{"compound": "tetragonal La2Bi", "space_group": "I4/mmm", "method": "r2SCAN+rVV10", "Bader volume averaged over La sites [Å^3]": 28.8, "Bader volume averaged over Bi sites [Å^3]": 43.6}
{"compound": "rhombohedral Nb3V3Sb2", "space_group": "R32", "method": "r²SCAN", "Bader volume averaged over Nb sites [Å^3]": 16.7, "Bader volume averaged over V sites [Å^3]": 12.5, "Bader volume averaged over Sb sites [Å^3]": 23.0}
{"compound": "monoclinic Th2BeSiC", "space_group": "P21/m", "method": "r²SCAN", "Bader volume averaged over Th sites [Å^3]": 23.2, "Bader volume averaged over Be sites [Å^3]": 3.9, "Bader volume averaged over Si sites [Å^3]": 30.5, "Bader volume averaged over C sites [Å^3]": 17.6}
{"compound": "tetragonal Zr5Co2Ge", "space_group": "I4/mcm", "method": "r²SCAN", "Bader volume averaged over Zr sites [Å^3]": 16.7, "Bader volume averaged over Co sites [Å^3]": 19.8, "Bader volume averaged over Ge sites [Å^3]": 26.5}
{"compound": "monoclinic Ba2InAsO", "space_group": "P21/m", "method": "r2SCAN+rVV10", "Bader volume averaged over Ba sites [Å^3]": 28.1, "Bader volume averaged over In sites [Å^3]": 31.1, "Bader volume averaged over As sites [Å^3]": 38.0, "Bader volume averaged over O sites [Å^3]": 17.8}
{"compound": "orthorhombic Zr5TiIn6", "space_group": "Immm", "method": "r²SCAN", "Bader volume averaged over Zr sites [Å^3]": 18.3, "Bader volume averaged over Ti sites [Å^3]": 14.7, "Bader volume averaged over In sites [Å^3]": 25.3}
{"compound": "triclinic Cu2NiMn3(PO4)6", "space_group": "P1", "method": "r2SCAN+U", "Bader volume averaged over Cu sites [Å^3]": 10.2, "Bader volume averaged over Ni sites [Å^3]": 8.4, "Bader volume averaged over Mn sites [Å^3]": 6.6, "Bader volume averaged over P sites [Å^3]": 2.8, "Bader volume averaged over O sites [Å^3]": 14.3}
{"compound": "orthorhombic Mn2CoIn", "space_group": "Imm2", "method": "r²SCAN", "Bader volume averaged over Mn sites [Å^3]": 13.5, "Bader volume averaged over Co sites [Å^3]": 15.0, "Bader volume averaged over In sites [Å^3]": 18.6}
{"compound": "cubic PdBiSb", "space_group": "P213", "method": "r²SCAN", "Bader volume averaged over Pd sites [Å^3]": 20.5, "Bader volume averaged over Bi sites [Å^3]": 27.0, "Bader volume averaged over Sb sites [Å^3]": 26.1}
{"compound": "hexagonal La3Ni3Bi", "space_group": "P63/m", "method": "r²SCAN", "Bader volume averaged over La sites [Å^3]": 25.9, "Bader volume averaged over Ni sites [Å^3]": 16.6, "Bader volume averaged over Bi sites [Å^3]": 45.9}
{"compound": "orthorhombic Ni2Ge3", "space_group": "Pnma", "method": "r²SCAN", "Bader volume averaged over Ni sites [Å^3]": 12.4, "Bader volume averaged over Ge sites [Å^3]": 16.1}
{"compound": "monoclinic CsSrVSe4", "space_group": "P21/m", "method": "r2SCAN+rVV10", "Bader volume averaged over Cs sites [Å^3]": 38.5, "Bader volume averaged over Sr sites [Å^3]": 19.6, "Bader volume averaged over V sites [Å^3]": 10.5, "Bader volume averaged over Se sites [Å^3]": 38.0}
{"compound": "monoclinic Zn2Ga8Al", "space_group": "C2/m", "method": "r²SCAN", "Bader volume averaged over Zn sites [Å^3]": 17.4, "Bader volume averaged over Ga sites [Å^3]": 19.9, "Bader volume averaged over Al sites [Å^3]": 10.5}
{"compound": "monoclinic Tl3CeNp2S6", "space_group": "C2/m", "method": "r2SCAN+rVV10", "Bader volume averaged over Tl sites [Å^3]": 30.6, "Bader volume averaged over Ce sites [Å^3]": 20.5, "Bader volume averaged over Np sites [Å^3]": 21.1, "Bader volume averaged over S sites [Å^3]": 29.1}
{"compound": "orthorhombic BaMg2MnTe4", "space_group": "Cmcm", "method": "r2SCAN+rVV10", "Bader volume averaged over Ba sites [Å^3]": 28.3, "Bader volume averaged over Mg sites [Å^3]": 7.2, "Bader volume averaged over Mn sites [Å^3]": 14.9, "Bader volume averaged over Te sites [Å^3]": 46.2}
{"compound": "Fe2PSe3", "space_group": "Pm", "method": "r²SCAN", "Bader volume averaged over Fe sites [Å^3]": 10.2, "Bader volume averaged over P sites [Å^3]": 17.0, "Bader volume averaged over Se sites [Å^3]": 19.1}
{"compound": "tetragonal Sc4TiAs5", "space_group": "I4/m", "method": "r²SCAN", "Bader volume averaged over Sc sites [Å^3]": 10.9, "Bader volume averaged over Ti sites [Å^3]": 10.9, "Bader volume averaged over As sites [Å^3]": 28.6}
{"compound": "orthorhombic Ti6TaFe5", "space_group": "Immm", "method": "r²SCAN", "Bader volume averaged over Ti sites [Å^3]": 10.5, "Bader volume averaged over Ta sites [Å^3]": 20.6, "Bader volume averaged over Fe sites [Å^3]": 17.4}
{"compound": "monoclinic Ca3Ga2", "space_group": "C2/c", "method": "r²SCAN", "Bader volume averaged over Ca sites [Å^3]": 16.9, "Bader volume averaged over Ga sites [Å^3]": 42.5}
{"compound": "Ti4Pd", "space_group": "I4/mmm", "method": "r²SCAN", "Bader volume averaged over Ti sites [Å^3]": 15.0, "Bader volume averaged over Pd sites [Å^3]": 22.5}
{"compound": "Ca2NH", "space_group": "Fd-3m", "method": "r²SCAN", "Bader volume averaged over Ca sites [Å^3]": 13.9, "Bader volume averaged over N sites [Å^3]": 20.2, "Bader volume averaged over H sites [Å^3]": 15.8}
{"compound": "monoclinic KTl2BrF2", "space_group": "P21/m", "method": "r2SCAN+rVV10", "Bader volume averaged over K sites [Å^3]": 19.4, "Bader volume averaged over Tl sites [Å^3]": 30.4, "Bader volume averaged over Br sites [Å^3]": 40.1, "Bader volume averaged over F sites [Å^3]": 15.6}
{"compound": "hexagonal Ba2Ca12Ga7", "space_group": "P-6", "method": "r²SCAN", "Bader volume averaged over Ba sites [Å^3]": 34.8, "Bader volume averaged over Ca sites [Å^3]": 18.0, "Bader volume averaged over Ga sites [Å^3]": 55.5}
{"compound": "Eu2Cr2O7", "space_group": "C2/m", "method": "r2SCAN+U", "Bader volume averaged over Eu sites [Å^3]": 17.2, "Bader volume averaged over Cr sites [Å^3]": 8.0, "Bader volume averaged over O sites [Å^3]": 16.6}
{"compound": "CaY2Se2S2", "space_group": "P2/m", "method": "r2SCAN+rVV10", "Bader volume averaged over Ca sites [Å^3]": 13.7, "Bader volume averaged over Y sites [Å^3]": 14.6, "Bader volume averaged over Se sites [Å^3]": 37.3, "Bader volume averaged over S sites [Å^3]": 34.2}
{"compound": "orthorhombic Y2Mg3Ni2", "space_group": "Cmmm", "method": "r²SCAN", "Bader volume averaged over Y sites [Å^3]": 17.1, "Bader volume averaged over Mg sites [Å^3]": 22.6, "Bader volume averaged over Ni sites [Å^3]": 24.2}
{"compound": "triclinic Bi7Nb3O18", "space_group": "P1", "method": "r²SCAN", "Bader volume averaged over Bi sites [Å^3]": 18.8, "Bader volume averaged over Nb sites [Å^3]": 9.1, "Bader volume averaged over O sites [Å^3]": 14.0}
{"compound": "orthorhombic Rb2EuBr5", "space_group": "Pnma", "method": "r2SCAN+rVV10", "Bader volume averaged over Rb sites [Å^3]": 27.1, "Bader volume averaged over Eu sites [Å^3]": 18.5, "Bader volume averaged over Br sites [Å^3]": 38.6}
{"compound": "monoclinic AgZnGa6", "space_group": "C2/m", "method": "r²SCAN", "Bader volume averaged over Ag sites [Å^3]": 20.2, "Bader volume averaged over Zn sites [Å^3]": 16.0, "Bader volume averaged over Ga sites [Å^3]": 18.3}
{"compound": "monoclinic Cs3LaAc2Te6", "space_group": "C2/m", "method": "r2SCAN+rVV10", "Bader volume averaged over Cs sites [Å^3]": 41.6, "Bader volume averaged over La sites [Å^3]": 24.3, "Bader volume averaged over Ac sites [Å^3]": 27.9, "Bader volume averaged over Te sites [Å^3]": 54.8}
{"compound": "orthorhombic Ca3SiH2", "space_group": "Cmcm", "method": "r²SCAN", "Bader volume averaged over Ca sites [Å^3]": 15.3, "Bader volume averaged over Si sites [Å^3]": 53.8, "Bader volume averaged over H sites [Å^3]": 10.9}
{"compound": "monoclinic RbNaZrTe3", "space_group": "C2/c", "method": "r2SCAN+rVV10", "Bader volume averaged over Rb sites [Å^3]": 31.4, "Bader volume averaged over Na sites [Å^3]": 10.5, "Bader volume averaged over Zr sites [Å^3]": 16.8, "Bader volume averaged over Te sites [Å^3]": 54.3}